Computed values

At the DFT-PBE level, rock-salt HfN [Fm-3m] shows a cell volume V of 94.20 Å³ and a number of formula units Z of 4.
According to DFT-r2SCAN, Na3SrMnN3 [P-31m] has a cell volume V (Z = 2) of 293.0 Å³.
At the MACE-MPA-0 (machine-learned potential) level, YScPtPd [F-43m] shows a conventional cell volume of 317.3 Å³ and a number of formula units Z of 4.
At the DFT-r2SCAN level, Cs2GaF5 [P4/mmm] shows a volume of the unit cell (8 atoms) of 172.4 Å³ and a volume per atom of 21.55 Å³.
At the MACE-MPA-0 (machine-learned potential) level, HfTa2C2Si [P3m1] shows a unit cell volume of 80.48 Å³, a number of atoms in the cell of 6 and a volume per atom of 13.41 Å³.
According to DFT-HSE06, MgSc2O4 [Imma] has a unit-cell volume (28 atoms) of 328.9 Å³.
According to MACE-MPA-0 (machine-learned potential), Ti2Pb [Cmcm] has a cell volume (Z = 4) of 230.8 Å³ and a volume per atom of 19.24 Å³.
At the DFT-PBEsol level, Co6ZnCd2Si3 [Cmmm] (remark: doubtful: it relaxed to a cell whose proportions differ from the given one's by over 8%) shows a conventional cell volume of 282.7 Å³, a number of formula units Z of 2 and a volume per atom of 11.78 Å³.
According to PET-MAD-S 1.6 (machine-learned potential), Hg2Zn3SSe4 [R3m] has a volume of the unit cell (hexagonal axes) of 741.3 Å³, a number of atoms in the cell of 30 and a volume per atom of 24.71 Å³.
According to PBEsol+D3(BJ), BeCd3Te2Se2 [Cmm2] has a unit cell volume of 429.2 Å³ and a number of atoms in the cell of 16.
According to DFT-r2SCAN, Ni4IrN [Cmmm] has a cell volume (24 atoms) of 258.7 Å³.
At the PET-MAD-S 1.6 (machine-learned potential) level, ZrSn3S8 [R-3m] shows a cell volume (hexagonal axes, 36 atoms) of 858.4 Å³.
According to DFT-r2SCAN, CsAu3 [I41/amd] has a cell volume of 531.5 Å³ and a number of atoms in the cell of 16.
At the MACE-MPA-0 (machine-learned potential) level, ordered Al0.25In0.5Ga0.25Te0.5Se0.5 [C2] shows a unit cell volume (16 atoms) of 501.5 Å³.
According to DFT-PBEsol, Zr2Ti2CN3 [R3m] has a cell volume (hexagonal axes) of 258.6 Å³, a number of atoms in the cell of 24 and a volume per atom of 10.77 Å³.
At the DFT-HSE06 level, ordered ZnSiP0.5SbAs0.5 [C2] shows a volume of the unit cell of 380.0 Å³ and a number of atoms in the cell of 16.
At the SevenNet-0+D3(BJ) (machine-learned potential) level, ZnSc2S2Se2 [Cmm2] shows a volume of the conventional unit cell of 359.4 Å³ and a number of atoms in the cell of 14.
At the DFT-PBEsol level, Hg3CdSe2Te2 [Cm] shows a volume of the unit cell of 506.5 Å³, a number of formula units Z of 2 and a volume per atom of 31.65 Å³.
According to DFT-r2SCAN, HfCu8Au3 [R3m] has a volume of the conventional unit cell (hexagonal axes, 36 atoms) of 490.3 Å³ and a volume per atom of 13.62 Å³.
According to DFT (LDA), CaZnO2 [R-3m] has a unit cell volume (hexagonal axes, 12 atoms) of 181.4 Å³.
According to DFT-r2SCAN, Sr4NiPd3B4N4 [P-42m] has a unit cell volume of 230.1 Å³ and a number of atoms in the cell of 16.
At the DFT-r2SCAN level, WOI3 [Immm] shows a volume of the conventional unit cell of 641.2 Å³, a number of formula units Z of 4 and a volume per atom of 32.06 Å³.
At the DFT (LDA) level, TiNiGe [Pnma] shows a volume of the unit cell of 158.7 Å³ and a number of atoms in the cell of 12.
At the DFT-HSE06 level, La2NiInC [P4/mmm] shows a volume of the conventional unit cell of 112.8 Å³ and a number of atoms in the cell of 5.
According to DFT (LDA), CuInS2 [R3m] has a volume of the conventional unit cell (hexagonal axes) of 241.1 Å³, a number of atoms in the cell of 12 and a volume per atom of 20.09 Å³.
According to DFT-r2SCAN, Gd2Mo3O12 [C2/c] has a cell volume V (Z = 4) of 935.0 Å³.
According to DFT (LDA), Zr3Pt [Pm-3n] has a conventional cell volume (8 atoms) of 152.2 Å³.
According to DFT-r2SCAN, Dy3Co11B4 [P6/mmm] has a cell volume (Z = 1) of 211.1 Å³.
According to PET-MAD-S 1.6 (machine-learned potential), Ta2VN3 [P-6m2] has a cell volume (Z = 1) of 60.74 Å³.
According to DFT-HSE06, Lu2Sc4TaO12 [P1] has a unit cell volume (19 atoms) of 225.5 Å³.
According to optB88-vdW, Cu3MnSe2S2 [Cmm2] has a unit cell volume of 330.0 Å³, a number of formula units Z of 2 and a volume per atom of 20.62 Å³.
According to DFT-r2SCAN, CrFe3NiAl5 [P4mm] has a unit-cell volume (10 atoms) of 124.5 Å³.